Q: What does r2SCAN+U give for La2CuIrO6 in P21/m?
A: The La-5d N(EF) per eV per La atom is 0.023, the La-4f N(EF) per eV per La atom is 0.008, the Cu-3d N(EF) per eV per Cu atom is 0.013, the Ir-5d N(EF) per eV per Ir atom is 0.85 and the O-2p N(EF) per eV per O atom is 0.085.

Task: estimate the DFT-r2SCAN result for MgZrAgSn in Pmmm.
Answer: Zr-4d N(EF) per eV per Zr atom 1.06, Ag-4d N(EF) per eV per Ag atom 0.042, Sn-5s N(EF) per eV per Sn atom 0.003 and Sn-5p N(EF) per eV per Sn atom 0.13

Task: estimate the DFT-r2SCAN result for Pd5Pt2Ag2 in P-1.
Answer: Pd-4d N(EF) per eV per Pd atom 1.20, Pt-5d N(EF) per eV per Pt atom 1.45 and Ag-4d N(EF) per eV per Ag atom 0.16

Q: What does DFT-r2SCAN give for Y2Pd3Ga9 in C2/c?
A: The Y-4d N(EF) per eV per Y atom is 0.71, the Pd-4d N(EF) per eV per Pd atom is 0.34, the Ga-4s N(EF) per eV per Ga atom is 0.13 and the Ga-4p N(EF) per eV per Ga atom is 0.22.

Q: What does DFT-r2SCAN give for Y5AgAl2 in I4/mcm?
A: The Y-4d N(EF) per eV per Y atom is 0.90, the Ag-4d N(EF) per eV per Ag atom is 0.030 and the Al-3p N(EF) per eV per Al atom is 0.26.

Task: estimate the DFT-r2SCAN result for BaCa3Ga2 in Cmmm.
Answer: Ba-5d N(EF) per eV per Ba atom 0.84, Ca-3d N(EF) per eV per Ca atom 0.48, Ga-4s N(EF) per eV per Ga atom 0.015 and Ga-4p N(EF) per eV per Ga atom 0.99

Task: estimate the DFT-r2SCAN result for HfNb3C4 in Pm-3m.
Answer: Hf-5d N(EF) per eV per Hf atom 0.22, Nb-4d N(EF) per eV per Nb atom 0.52 and C-2p N(EF) per eV per C atom 0.16

Q: What does DFT-r2SCAN give for RhCuIn2 in P4/mmm?
A: The Rh-4d N(EF) per eV per Rh atom is 0.58, the Cu-3d N(EF) per eV per Cu atom is 0.073, the In-5s N(EF) per eV per In atom is 0.057 and the In-5p N(EF) per eV per In atom is 0.27.